First-principles data

## ordered GeSe<sub>0.5</sub>S<sub>0.5</sub> (space group P2<sub>1</sub>/m)
HSE06 results
least vertical distance from the electrons' band to the next, near its edge, in HSE06, up to 5 eV: 0.00 eV
limited density-of-states mass of the electrons in HSE06: 1.08 mₑ

## Cd<sub>6</sub>OS<sub>5</sub> (space group P-4m2)
HSE06 results
least vertical distance from the electrons' band to the next, near its edge, in HSE06, up to 5 eV: 1.43 eV

## Cd2SnSiAs4 (space group I-4)
HSE06 results
least vertical distance from the electrons' band to the next, near its edge, in HSE06, up to 5 eV: 0.97 eV

## BiMg<sub>2</sub>O<sub>4</sub> (space group P222<sub>1</sub>), carriers: electrons
HSE06 results
least vertical distance from the electrons' band to the next, near its edge, in HSE06, up to 5 eV: 0.22 eV